defect chalcopyrite HgGa2S4 [I-4], element: Hg / r2SCAN, harmonic / band-edge frequency ratio f_upper/f_lower of the first phononic bandgap calculated with r2SCAN (1 if no gap exists) 1.19 / zero-point vibrational energy (ZPVE) from the r2SCAN meta-GGA 38.7 meV atom⁻¹ / vibrational entropy S_vib at 298 K (r2SCAN) 224.0 J/(mol K) / Hg phonon band center from r2SCAN 59 1/cm / mean force constant of Hg (r2SCAN) 71 N/m / single-axis r.m.s. atomic displacement √⟨u²⟩ of Hg at T = 0 K (r2SCAN meta-GGA) 0.0432 Å
NaPd3Hg5 [P6/mmm, hexagonal], element: Na / r2SCAN, harmonic / band-edge frequency ratio f_upper/f_lower of the first phononic bandgap calculated with r2SCAN (1 if no gap exists) 1 / zero-point vibrational energy (ZPVE) from the r2SCAN meta-GGA 16.3 meV atom⁻¹ / vibrational entropy S_vib at 298 K (r2SCAN) 459.0 J/(mol K) / Na phonon band center from r2SCAN 68 1/cm / mean force constant of Na (r2SCAN) 7 N/m / single-axis r.m.s. atomic displacement √⟨u²⟩ of Na at T = 0 K (r2SCAN meta-GGA) 0.1112 Å
TiO2 [Pbcn, orthorhombic] / r2SCAN, harmonic / band-edge frequency ratio f_upper/f_lower of the first phononic bandgap calculated with r2SCAN (1 if no gap exists) 1.08 / zero-point vibrational energy (ZPVE) from the r2SCAN meta-GGA 71.4 meV atom⁻¹ / vibrational entropy S_vib at 298 K (r2SCAN) 50.1 J/(mol K); vs expt.: TiO2 (phase not stated): standard entropy 50.6 J/(mol K) (298 K)
LaCuSi [P6_3/mmc, hexagonal] / r2SCAN, harmonic / band-edge frequency ratio f_upper/f_lower of the first phononic bandgap calculated with r2SCAN (1 if no gap exists) 1.17 / zero-point vibrational energy (ZPVE) from the r2SCAN meta-GGA 29.7 meV atom⁻¹ / vibrational entropy S_vib at 298 K (r2SCAN) 105.3 J/(mol K)
Ti2Nb3Co4CuGe5 [I-4m2, tetragonal] / r2SCAN, harmonic / band-edge frequency ratio f_upper/f_lower of the first phononic bandgap calculated with r2SCAN (1 if no gap exists) 1 / zero-point vibrational energy (ZPVE) from the r2SCAN meta-GGA 40.8 meV atom⁻¹ / vibrational entropy S_vib at 298 K (r2SCAN) 390 J/(mol K)
Sr2MgBi2 [Cmc2_1, orthorhombic] / r2SCAN+rVV10, harmonic / band-edge frequency ratio f_upper/f_lower of the first phononic bandgap calculated with r2SCAN (1 if no gap exists) 1.11 / zero-point vibrational energy (ZPVE) from the r2SCAN meta-GGA 20.3 meV atom⁻¹ / vibrational entropy S_vib at 298 K (r2SCAN) 227.0 J/(mol K)
FeCo2Pd2Pt [Amm2, orthorhombic] / r2SCAN, harmonic / band-edge frequency ratio f_upper/f_lower of the first phononic bandgap calculated with r2SCAN (1 if no gap exists) 1 / zero-point vibrational energy (ZPVE) from the r2SCAN meta-GGA 29.8 meV atom⁻¹ / vibrational entropy S_vib at 298 K (r2SCAN) 202.8 J/(mol K)
LiBe3BO5 [P2_1, monoclinic] / r2SCAN, harmonic / band-edge frequency ratio f_upper/f_lower of the first phononic bandgap calculated with r2SCAN (1 if no gap exists) 1 / zero-point vibrational energy (ZPVE) from the r2SCAN meta-GGA 116.8 meV atom⁻¹ / vibrational entropy S_vib at 298 K (r2SCAN) 72 J/(mol K)